Computed values

formula & space group & system & method & remark & surface G₀W₀ ionisation potential (IP) [eV] \\
\hline
In$_{3}$S$_{6}$Sc & R3, rhombohedral & (11$\bar{2}$0) surface plane & band alignment in G0W0 (on r2SCAN's bands) & about 0.6 eV less on a face of like energy; a learned potential puts a cut that couldn't be used 0.32 J/m² lower & 7.66 \\